DFT results

- magnesium metaborate (MgB$_2$O$_4$) (space group P2$_1$/c), (100)-oriented surface: r2SCAN specific surface energy 1.03 J m⁻²
- MgNiO$_3$ (space group R$\bar{3}$), (0001)-oriented surface, terminated by Mg over 3 O: r2SCAN+U specific surface energy 1.00 J m⁻²
- Cr$_2$Mn$_3$ (space group I4/mmm), (110)-oriented surface: r2SCAN+rVV10 specific surface energy 1.99 J m⁻²
- AsTeSe3 (space group P21/m), (110) surface: r2SCAN+rVV10 (remark: perhaps lowered by a distortion) specific surface energy 0.14 J m⁻²
- orthorhombic Pt$_3$Si, (101)-oriented surface: r2SCAN specific surface energy 1.65 J m⁻²